Simulation summary

crystal & space group & case & functional & remark & result & observed \\
\hline
Cr1 S8 W3 & No. 187 & - & r2SCAN+rVV10 & - & S_vib at 50 K 18 J/(mol K); S_vib at 100 K 64 J/(mol K); S_vib at 200 K 174 J/(mol K); S_vib at 298 K 268 J/(mol K); S_vib at 600 K 458 J/(mol K); S_vib at 1000 K 607 J/(mol K) & - \\
Be6 Ge2 O12 Ti1 & No. 2 & - & r2SCAN, quasi-harmonic to first order, at constant pressure, with the electrons' part, if any & - & C_p(300 K) from r2SCAN 317 J/(mol K) & - \\
Pt1 Ru6 Ta5 & No. 71 & - & r2SCAN meta-GGA & - & energy above the convex hull 32 meV atom⁻¹; cohesive energy 7.37 eV per atom; DOS at the Fermi level 0.47 per eV per atom; unrenormalised electronic heat capacity coefficient 13.2 mJ/(mol K²); density 15.2 g cm⁻³; formation energy E_f calculated with spin–orbit coupling (SOC) -0.438 eV per atom & - \\
C95Si5 glass (3.284 g/cc) & - & - & r2SCAN+rVV10 & a learned potential made the glass & phonon entropy S_ph (T = 300 K) 0.477 k_B per atom; phonon zero-point energy 165 meV atom⁻¹ & - \\
Ta1 W7 & No. 123 & - & r2SCAN meta-GGA & - & S_vib at 50 K 16.0 J/(mol K); S_vib at 100 K 76.0 J/(mol K); S_vib at 200 K 184.0 J/(mol K); S_vib at 298 K 257.6 J/(mol K); S_vib at 600 K 392.8 J/(mol K); S_vib at 1000 K 494.4 J/(mol K) & - \\
Ca2 Ga2 Rh5 Si1 & No. 127 & - & r2SCAN meta-GGA & - & energy above the convex hull 82 meV atom⁻¹; cohesive energy 4.87 eV per atom; DOS at the Fermi level 0.26 per eV per atom; unrenormalised electronic heat capacity coefficient 6.0 mJ/(mol K²); density 7.94 g cm⁻³ & - \\
Ca2 Pd1 Zn7 & No. 115 & - & r2SCAN meta-GGA & - & energy above the convex hull 48 meV atom⁻¹; cohesive energy 2.18 eV per atom; DOS at the Fermi level 0.38 per eV per atom; unrenormalised electronic heat capacity coefficient 9.0 mJ/(mol K²); density 5.80 g cm⁻³ & - \\
In2 Pt2 Sr1 & No. 11 & - & r2SCAN meta-GGA & - & energy above the convex hull 0.0 meV atom⁻¹; cohesive energy 4.40 eV per atom; DOS at the Fermi level 0.45 per eV per atom; unrenormalised electronic heat capacity coefficient 5.35 mJ/(mol K²); density 10.02 g cm⁻³; formation energy E_f calculated with spin–orbit coupling (SOC) -0.781 eV per atom & - \\
Ag1 In3 La3 & No. 12 & - & r2SCAN meta-GGA & - & energy above the convex hull 33 meV atom⁻¹; cohesive energy 3.70 eV per atom; DOS at the Fermi level 0.61 per eV per atom; unrenormalised electronic heat capacity coefficient 10.08 mJ/(mol K²); density 6.79 g cm⁻³ & - \\
Ge2 In3 Rh1 Y3 & No. 189 & - & r2SCAN meta-GGA & - & energy above the convex hull 0.0 meV atom⁻¹; cohesive energy 4.48 eV per atom; DOS at the Fermi level 0.25 per eV per atom; unrenormalised electronic heat capacity coefficient 5.31 mJ/(mol K²); density 7.24 g cm⁻³ & - \\
Au1 Ba1 Sn1 Te3 & No. 11 & - & r2SCAN+rVV10 & - & energy above the convex hull 78 meV atom⁻¹; cohesive energy 3.59 eV per atom; DOS at the Fermi level 0.35 per eV per atom; unrenormalised electronic heat capacity coefficient 4.98 mJ/(mol K²); density 6.94 g cm⁻³; formation energy E_f calculated with spin–orbit coupling (SOC) -0.748 eV per atom & - \\
C8H24O12Si8 & No. 148 & - & r2SCAN+rVV10 & - & constant-volume heat capacity at 50 K 125 J/(mol K); constant-volume heat capacity at 100 K 260 J/(mol K); constant-volume heat capacity at 200 K 447 J/(mol K); constant-volume heat capacity at 298 K 588 J/(mol K); constant-volume heat capacity at 600 K 868 J/(mol K); constant-volume heat capacity at 1000 K 1040 J/(mol K) & - \\
Ba1 O9 Si4 & No. 188 & - & r2SCAN meta-GGA & - & mean atomic volume V_at (T = 300 K) 12.39 Å³ per atom; crystal density (300 K) 3.77 g cm⁻³; static bulk modulus 146 GPa; bulk modulus at 0 K 143 GPa; bulk modulus at 300 K 142 GPa; heat capacity C_p at 300 K 218 J/(mol K) & - \\
Ag1 Nb3 Se6 & No. 193 & - & r2SCAN meta-GGA & - & energy above the convex hull 18 meV atom⁻¹; cohesive energy 4.62 eV per atom; DOS at the Fermi level 0.51 per eV per atom; unrenormalised electronic heat capacity coefficient 11.9 mJ/(mol K²); density 6.33 g cm⁻³ & - \\
MoOBr2 (molybdenum oxide dibromide) & No. 12 & 4 GPa & PBEsol+DMFT & - & γ 4.788 mJ/(mol K²) & - \\
(In2O3)0.55(GeO2)0.45 glass & - & - & r2SCAN+rVV10 & a learned potential made the glass & phonon entropy S_ph (T = 300 K) 2.55 k_B per atom; phonon zero-point energy 66.2 meV atom⁻¹ & - \\
Rh1 Ta1 & No. 10 & (001) facet, thickness t = 4.5 Å & PBEsol+DMFT & - & γ 6.676 mJ/(mol K²) & - \\
H40N10Si50 glass (1.798 g/cc) & - & - & r2SCAN+rVV10 & a learned potential made the glass; the alloy has partly unmixed & phonon entropy S_ph (T = 300 K) 1.72 k_B per atom; phonon zero-point energy 133 meV atom⁻¹ & - \\
La4COS2 & P2/m & - & r2SCAN meta-GGA & - & energy above the convex hull 44 meV atom⁻¹; cohesive energy 6.05 eV per atom; DOS at the Fermi level 0.39 per eV per atom; unrenormalised electronic heat capacity coefficient 7.36 mJ/(mol K²); density 6.04 g cm⁻³ & - \\
Cu1 Sc1 Se2 & No. 12 & - & r2SCAN meta-GGA & - & S_vib at 50 K 15.2 J/(mol K); S_vib at 100 K 50.0 J/(mol K); S_vib at 200 K 105.2 J/(mol K); S_vib at 298 K 142.0 J/(mol K); S_vib at 600 K 210.0 J/(mol K); S_vib at 1000 K 260.4 J/(mol K) & - \\
K3 O8 Ru1 Tl3 & No. 12 & - & r2SCAN meta-GGA & - & energy above the convex hull 30 meV atom⁻¹; cohesive energy 3.71 eV per atom; DOS at the Fermi level 0.11 per eV per atom; unrenormalised electronic heat capacity coefficient 3.8 mJ/(mol K²); density 6.53 g cm⁻³; formation energy E_f calculated with spin–orbit coupling (SOC) -1.168 eV per atom & - \\
Mo2CoNi & I4/mmm & (100) surface, 5.5 Å film & PBEsol+DMFT & - & γ 20.416 mJ/(mol K²) & - \\
Rh (elemental rhodium) & - & ε_[111] = +1.2%, uniaxial & PBEsol+DMFT & - & γ 3.737 mJ/(mol K²) & unstrained Rh (fcc, Fm-3m): Sommerfeld coefficient = 4.9 mJ/(mol K²) \\
Au3 Rh1 Zn4 & No. 123 & - & r2SCAN meta-GGA & - & energy above the convex hull 23 meV atom⁻¹; cohesive energy 3.00 eV per atom; DOS at the Fermi level 0.24 per eV per atom; unrenormalised electronic heat capacity coefficient 4.48 mJ/(mol K²); density 13.22 g cm⁻³; formation energy E_f calculated with spin–orbit coupling (SOC) -0.301 eV per atom & - \\